Rh6Ce2H (space group Fm-3m, No. 225) / DFT-r2SCAN / formation enthalpy: -0.62 eV/atom
AgAs3O8 (space group C2/m, No. 12) / r2SCAN shifted to the HSE06 gap / computed absorption onset relative to the band gap: 0.35 eV / direct absorption edge (α = 10 μm⁻¹): 5.19 eV / α_dir(589 nm): 0.00 per μm / theoretical maximum power conversion efficiency of a 0.5 μm thick solar cell from direct absorption: 9.4 %